Simulation summary

r2SCAN gives Sr4Pt2Al3 in C2/m an incompressibility of 38 GPa.